{"formula": "ordered NaBeAs0.5P0.5", "sg": "C2/m, #12", "xc": "DFT (r2SCAN)", "electron band mass [m0]": 0.56}
{"formula": "ordered Cs0.5Na0.5VBr4", "sg": "R-3, #148", "xc": "r2SCAN+U+rVV10", "electron band mass [m0]": 11.00}
{"formula": "Ca2HfO4", "sg": "Pbam, #55", "xc": "DFT (r2SCAN)", "electron band mass [m0]": 0.72}
{"formula": "36H-silicon carbide", "case": "under biaxial strain of -2.25% in the (0001) plane", "xc": "SG4", "electron band mass [m0]": 0.52, "experiment": "unstrained SiC (α, P63mc): electron mass 0.6 m_e (averaged effective mass)"}